{"compound": "ordered Cd₀.₂₅Zn₀.₇₅Se", "space_group": "#121", "method": "DFT-LDA", "cell volume [Å³]": 363.8, "number of atoms in the cell": 16}
{"compound": "MnCoRuGe", "space_group": "#216", "method": "r2SCAN meta-GGA", "cell volume [Å³]": 204.2, "number of formula units Z": 4, "volume per atom [Å³]": 12.76}
{"compound": "NbPd8", "space_group": "I4/mmm", "method": "r2SCAN meta-GGA", "cell volume [Å³]": 271.0, "number of formula units Z": 2}
{"compound": "LaCuS₂", "space_group": "#14", "method": "r2SCAN meta-GGA", "cell volume [Å³]": 331.0, "number of formula units Z": 4}
{"compound": "Nb₃Te₂", "space_group": "#139", "method": "r²SCAN+rVV10", "cell volume [Å³]": 226.3, "number of formula units Z": 2}
{"compound": "B3 ZnO", "method": "PW91", "cell volume [Å³]": 98.49, "number of formula units Z": 4, "volume per atom [Å³]": 12.31}
{"compound": "TaNbN₂", "space_group": "#44", "method": "GGA-PBEsol", "cell volume [Å³]": 85.13, "number of formula units Z": 2, "volume per atom [Å³]": 10.64}
{"compound": "BTe₃O₃F₁₅", "space_group": "#176", "method": "HSE06+D3", "cell volume [Å³]": 657.2, "number of formula units Z": 2, "volume per atom [Å³]": 14.94}
{"compound": "YWN3", "space_group": "C2/c", "method": "MACE-MPA-0+D3(BJ) (machine-learned potential)", "cell volume [Å³]": 597.7, "number of formula units Z": 8}
{"compound": "Zn₂HgS₂Te", "space_group": "#8", "method": "Stillinger-Weber (force field)", "cell volume [Å³]": 291.9, "number of formula units Z": 2, "volume per atom [Å³]": 24.33}
{"compound": "Al2SeSH2", "space_group": "P1", "method": "BEEF-vdW", "cell volume [Å³]": 260.4, "number of formula units Z": 2, "volume per atom [Å³]": 21.70}
{"compound": "Ga5PAs3Sb", "space_group": "Cm", "method": "r2SCAN meta-GGA", "cell volume [Å³]": 466.6, "number of atoms in the cell": 20}
{"compound": "Pt2Cu", "space_group": "I4/mmm", "method": "r²SCAN+SOC", "cell volume [Å³]": 84.37, "number of formula units Z": 2}
{"compound": "CuAg", "space_group": "#51", "method": "MACE-MPA-0 (machine-learned potential)", "cell volume [Å³]": 60.35, "number of formula units Z": 2}
{"compound": "Hf₂Pd₂LiAg", "space_group": "#38", "method": "WC", "cell volume (12 atoms) [Å³]": 202.4, "volume per atom [Å³]": 16.86}
{"compound": "Heusler LiPd₂Ge", "method": "GGA-PBEsol", "cell volume (Z = 4) [Å³]": 214.9}
{"compound": "AuAsP₂O₇", "space_group": "#5", "method": "GGA-PBE", "cell volume [Å³]": 297.5, "number of atoms in the cell": 22, "volume per atom [Å³]": 13.52}
{"compound": "HfTaN", "space_group": "#156", "method": "GGA-PBEsol", "cell volume [Å³]": 42.18, "number of atoms in the cell": 3}
{"compound": "Ba₇In₃O₂", "space_group": "#65", "method": "rev-vdW-DF2", "cell volume [Å³]": 785.8, "number of atoms in the cell": 24, "volume per atom [Å³]": 32.74}
{"compound": "Cr₈Co", "space_group": "#139", "method": "r2SCAN meta-GGA", "remark": "doubtful", "cell volume (18 atoms) [Å³]": 204.6}
{"compound": "ZnSi₂O₅", "space_group": "#15", "method": "rigid-ion Morse (force field)", "cell volume [Å³]": 321.7, "number of formula units Z": 4, "volume per atom [Å³]": 10.05}
{"compound": "simple cubic Bi", "space_group": "Pm-3m", "method": "rev-vdW-DF2", "cell volume (1 atom) [Å³]": 35.91}
{"compound": "PtPdV₆SiGe₃", "space_group": "#6", "method": "r2SCAN meta-GGA", "cell volume [Å³]": 166.6, "number of atoms in the cell": 12}
{"compound": "In₃As₂Sb", "space_group": "#8", "method": "GGA-PBEsol", "cell volume [Å³]": 364.1, "number of formula units Z": 2, "volume per atom [Å³]": 30.34}